Crystal  Space group  Functional  Result
monoclinic Bi₇ScV₂₄O₇₂  C2  r2SCAN  net magnetic moment μ 0.00 μB/atom
monoclinic CoPdPt₂Cu₁₀  Pm  MACE-MPA-0 (machine-learned potential)  K_0 156 GPa
rhombohedral thallium bismuth telluride  R3̄m  HSE06 + SOC  Seebeck coefficient S of the undoped material at 300 K 53 uV/K; Seebeck coefficient S of the undoped material at 600 K 10 uV/K; Seebeck coefficient S of the undoped material at 900 K -3 uV/K
trigonal K₃LiHg₂F₉  P3̄m1  r2SCAN  size of the spin moment per mercury atom with spin-orbit interaction included 0.17 μ_B; net spin magnetisation including spin-orbit coupling 0.97 μB per formula unit